Cu3AsSe4 [No. 215] / r2SCAN / superconducting temperature at other mu star (0.10): 0.10 K / superconducting temperature at other mu star (0.16): 0.00 K
Ta2Co [No. 140] / PBEsol with spin–orbit coupling / superconducting temperature at other mu star (0.10): 1.6 K / superconducting temperature at other mu star (0.16): 0.42 K
Y2VRu3 [No. 194] / r2SCAN / superconducting temperature at other mu star (0.10): 7.8 K / superconducting temperature at other mu star (0.16): 4.8 K
TiW [No. 38] / r2SCAN / superconducting temperature at other mu star (0.10): 2.8 K / superconducting temperature at other mu star (0.16): 0.88 K